Computed values

## GaAl7N8 (Cm, monoclinic), conduction-band electrons
PBEsol on HSE06 bands results
DOS effective mass including valley degeneracy at room temperature: 0.30 mₑ
300 K effective density of states of the band: 0.41 ×10¹⁹ per cm³
calculated Seebeck coefficient S at room temperature and 1 × 10¹⁸ cm⁻³: -310 μV K⁻¹
PF_max (model, 300 K): 20 μW/(cm K²)
electronic dielectric constant: 4.20
low-frequency dielectric constant ε(0): 8.2